Simulation summary

When intermetallic V3Ru (space group Immm) is calculated with r²SCAN, the interband ε2 (3 eV) is 30 and the interband ε2 (5 eV) is 11.